DFT results

Sr3O(O2)3 (P63/mcm, #193)
functional: r²SCAN
volume of the unit cell: 306.0 Å³
number of atoms in the cell: 20
volume per atom: 15.30 Å³

MgCo4In6 (I-42m, #121)
functional: r²SCAN
volume of the conventional unit cell (Z = 2): 428.1 Å³

NbRhPb (F-43m)
functional: MS2
unit cell volume (Z = 4): 240.4 Å³

Rb2HgCl2F2 (I4/mmm, #139)
functional: r2SCAN+rVV10
unit-cell volume: 339.4 Å³
number of formula units Z: 2

CaSeF6 (C2/m, #12)
functional: r²SCAN
cell volume V (Z = 2): 266.9 Å³
volume per atom: 16.68 Å³

La3CuGeSe7 (P63, #173)
functional: HISS+SOC
volume of the unit cell: 617.5 Å³
number of formula units Z: 2
volume per atom: 25.73 Å³

CoNi3Ge2Si2 (Pm, #6)
functional: PBE
unit cell volume (Z = 1): 103.0 Å³

CoNi3Si8 (C2/m, #12)
functional: GFN1-xTB (tight binding)
unit cell volume (24 atoms): 348.9 Å³
volume per atom: 14.54 Å³